Simulation summary

triclinic Hg$_{7}$PtIn$_{32}$Se$_{24}$ (P1, triclinic), (10$\bar{1}$) surface
functional: r2SCAN+rVV10
surface energy: 0.46 J/m²

tetragonal MoFe$_{3}$Al$_{6}$Si$_{2}$ (P4/nmm, tetragonal), (112) surface
functional: r²SCAN
surface energy: 1.85 J/m²

SrAg2Te2 (P-3m1), (11-20) surface, 6.9 Å film
functional: vdW-DF-C09
remark: doubtful: it includes the strain energy of another functional's geometry
surface energy: 0.57 J/m²

tetragonal TiMo$_{5}$Si$_{2}$ (P$\bar{4}$m2, tetragonal), (110) surface, terminated by a half layer of Si, with 2 Mo beneath
functional: r²SCAN
surface energy: 2.86 J/m²

tetragonal Y$_{3}$HfRh$_{4}$ (P4/mmm, tetragonal), (100) surface, terminated by a half layer of Rh, with Y$_{3}$Hf beneath
functional: r²SCAN
surface energy: 1.75 J/m²

monoclinic Ca$_{2}$Ag$_{3}$SbO$_{6}$ (C2/m, monoclinic), (010) surface
functional: r²SCAN
surface energy: 0.75 J/m²

orthorhombic BeSiN$_{2}$, (210) surface
functional: r2SCAN+rVV10
surface energy: 2.94 J/m²

monoclinic Hf$_{3}$Ta$_{2}$InGaSi (P2$_{1}$/m, monoclinic), (10$\bar{1}$) surface
functional: r²SCAN
surface energy: 1.98 J/m²

trigonal Fe$_{4}$CoAl (P3m1, trigonal), (10$\bar{1}$4) surface
functional: r²SCAN
surface energy: 2.61 J/m²

cubic MnCu$_{4}$Sn (F$\bar{4}$3m, cubic), (110) surface
functional: r²SCAN
surface energy: 1.41 J/m²

B11 TiAu (P4/nmm, tetragonal), (001) surface
functional: GGA-PBEsol
surface energy: 1.71 J/m²

triclinic P$_{4}$O$_{7}$Se (P$\bar{1}$, triclinic), (110) surface
functional: r2SCAN+D4
surface energy: 0.14 J/m²

orthorhombic Lu$_{2}$PdO$_{4}$ (Cmce, orthorhombic), (111) surface
functional: r²SCAN
surface energy: 1.47 J/m²

TaCr2 (Fd-3m), (110) surface, ending in half a plane of Cr over TaCr
functional: r²SCAN
surface energy: 3.55 J/m²

monoclinic CaCu$_{2}$Sn$_{2}$ (C2/m, monoclinic), (010) surface, CaCu$_{2}$Sn$_{2}$-terminated, with CaCu$_{2}$Sn$_{2}$ beneath
functional: r²SCAN
surface energy: 0.99 J/m²

monoclinic IrTe$_{2}$ (C2/m, monoclinic), (40$\bar{1}$) surface
functional: r²SCAN
surface energy: 0.60 J/m²

monoclinic Sc$_{6}$AlN$_{7}$ (C2/m, monoclinic), (001) surface, 13.8 Å film
functional: r2SCAN+D3(BJ)
surface energy: 2.38 J/m²

α-GeSe, (100) surface
functional: r2SCAN+rVV10
surface energy: 0.25 J/m²

monoclinic ScNbO$_{4}$ (C2/m, monoclinic), (110) surface, 11.1 Å film
functional: DFT-LDA
remark: doubtful: it includes the strain energy of another functional's geometry
surface energy: 0.87 J/m²

tetragonal RuIrO$_{4}$ (I4$_{1}$md, tetragonal), (110) surface, terminated by 2 O, with RuIr beneath
functional: r²SCAN
surface energy: 2.04 J/m²

rhombohedral La$_{4}$SiO$_{2}$ (R$\bar{3}$m, rhombohedral), (01$\bar{1}$2) surface
functional: r²SCAN
remark: perhaps lowered by a distortion
surface energy: 0.64 J/m²

Ag2HgSnTe4 (I-42m), (105) surface
functional: r2SCAN+rVV10
surface energy: 0.40 J/m²

monoclinic WO$_{3}$ (P2$_{1}$/c, monoclinic), (012) surface
functional: r²SCAN
surface energy: 0.54 J/m²

InCu2Er (Fm-3m, no. 225), (1 1 1) face
functional: GGA-PBEsol
surface energy: 1.51 J/m²